sodium gallium iodide (Na3GaI4) (I4/mmm, tetragonal); r2SCAN meta-GGA; volume of the conventional unit cell 550.3 Å³; number of atoms in the cell 16
L12 USn3; HSE12s (remark: not the ground state; doubtful); volume of the conventional unit cell 104.8 Å³; number of formula units Z 1; volume per atom 26.19 Å³
B2Ga2Al3As7 (R3m, rhombohedral); DFT (PBEsol); cell volume (hexagonal axes) 845.7 Å³; number of atoms in the cell 42
NaSbP2S6 (P21); r²SCAN+rVV10; cell volume V (Z = 2) 453.4 Å³
Na2SbNbO6 (R-3, rhombohedral); DFT (PBEsol); unit cell volume (hexagonal axes, 30 atoms) 351.8 Å³
KAgClF (P63mc, hexagonal); r²SCAN+rVV10; unit cell volume (Z = 2) 178.4 Å³
HgZn3Se2Te2 (Cm, monoclinic); PET-OMAD-S (machine-learned potential); volume of the conventional unit cell (16 atoms) 426.8 Å³
MgInSbTe (P42/m, tetragonal); r²SCAN+rVV10; unit cell volume 568.3 Å³; number of atoms in the cell 16; volume per atom 35.52 Å³